First-principles data

Compound  Space group  System  Functional  Result
MgFe2(PO4)2(OH)2·8H2O  P-1  -  r2SCAN+U  gap slope with pressure 8.9 meV/GPa; calculated gap slope with log volume -0.47 eV; calculated least direct gap slope with log volume -0.47 eV; log moment slope with log volume 0.04; hydrostatic bulk modulus 52.7 GPa
Bi2O2(SO4)  C2/c  electrons  r2SCAN + SOC  highest power factor over relaxation time (300 K) 4.5 ×10¹⁰ W/(m K² s); highest power factor over relaxation time (600 K) 14 ×10¹⁰ W/(m K² s); highest power factor over relaxation time (900 K) 23 ×10¹⁰ W/(m K² s)